{"compound": "Ba5Se4Te", "space_group": "I4/m", "method": "PET-OMAD-S (machine-learned potential)", "cell volume V [Å³]": 732.5, "number of formula units Z": 2}
{"compound": "hcp Tc", "method": "vdW-DF-cx", "cell volume V (2 atoms) [Å³]": 28.07}
{"compound": "Ga2SbS4", "space_group": "I4/m", "method": "HSE06", "cell volume V [Å³]": 340.2, "number of atoms in the cell": 14}
{"compound": "LiAg3O2 (lithium silver oxide)", "space_group": "R-3m", "method": "MACE-MPA-0 (machine-learned potential)", "cell volume V (hexagonal axes, Z = 3) [Å³]": 309.1, "volume per atom [Å³]": 17.17}